First-principles data

r²SCAN run on MgAlF6 (Fm-3m) finished: 50 K vibrational entropy = 13.6 J/(mol K), 100 K vibrational entropy = 49.6 J/(mol K), 200 K vibrational entropy = 124.8 J/(mol K), 298 K vibrational entropy = 185.6 J/(mol K), 600 K vibrational entropy = 310.4 J/(mol K), 1000 K vibrational entropy = 408.8 J/(mol K)
PBEsol+DMFT run on HfTa2Fe3 (P4/mmm) finished: electronic specific heat coefficient = 40.710 mJ/(mol K²)
r2SCAN+rVV10 run on non-crystalline Sn0.6Mg0.24Ge0.16O1.76 (remark: a learned potential made the glass) finished: phonon entropy Sph (T = 300 K) = 2.25 k_B per atom, E_ZPE = 71.2 meV/atom
r²SCAN run on Ti4PdZn3 (Pmma) finished: energy above the convex hull = 37 meV/atom, cohesive energy per atom = 3.72 eV/atom, density of states at the Fermi energy = 0.65 per eV per atom, γ_band = 12.16 mJ/(mol K²), ρ_calc = 6.64 g cm⁻³
r2SCAN+rVV10 run on ZrSnS3 (Pnma) finished: Cv(50 K) = 34.0 J/(mol K), Cv(100 K) = 69.5 J/(mol K), Cv(200 K) = 104.0 J/(mol K), Cv(298 K) = 114.5 J/(mol K), Cv(600 K) = 122.0 J/(mol K), Cv(1000 K) = 123.5 J/(mol K)
r2SCAN, harmonic, at constant volume run on ScMg11Hg (C2/m), element: Sc finished: harmonic heat capacity CV at 298 K (r2SCAN) = 303 J/(mol K)
r2SCAN+rVV10 run on non-crystalline Pb0.5Zr0.5O1.5 (remark: a learned potential made the glass) finished: phonon entropy Sph (T = 300 K) = 3.13 k_B per atom, E_ZPE = 55.2 meV/atom
r2SCAN+rVV10 run on sulvanite Cu3NbTe4 finished: 50 K vibrational entropy = 45.6 J/(mol K), 100 K vibrational entropy = 122.4 J/(mol K), 200 K vibrational entropy = 236.8 J/(mol K), 298 K vibrational entropy = 311.2 J/(mol K), 600 K vibrational entropy = 447.2 J/(mol K), 1000 K vibrational entropy = 548.0 J/(mol K)